Computed values

We ran AM05+U on cubic VCaO3 and found that its unit cell volume (Z = 1) is 55.14 Å³ and its volume per atom is 11.03 Å³.

We ran PBE+D3(BJ) on hexagonal WPI (P-6m2) and found that its unit cell volume (6 atoms) is 117.2 Å³ and its volume per atom is 19.53 Å³.

We ran hybrid DFT (HSE06) on low-cristobalite GaPO4 and found that its unit cell volume is 356.4 Å³ and its number of atoms in the cell is 24.

We ran DFT (r2SCAN) on GdRuSn (P4/nmm) and found that its unit cell volume (6 atoms) is 139.2 Å³ and its volume per atom is 23.20 Å³.

When trigonal ZnCd5Se6 (P3m1) is calculated with DFT (PBEsol), the unit cell volume is 325.6 Å³ and the number of atoms in the cell is 12.

When VS2 (Pbcn) is calculated with MACE-MPA-0 (machine-learned potential), the unit cell volume is 196.6 Å³ and the number of formula units Z is 4.

We ran DFT (r2SCAN) on monoclinic Al2Ca3N4 (C2/c) and found that its unit cell volume (36 atoms) is 477.0 Å³.

We ran DFT (PBEsol) on InGaBP3 (P3m1) and found that its unit cell volume (6 atoms) is 112.6 Å³.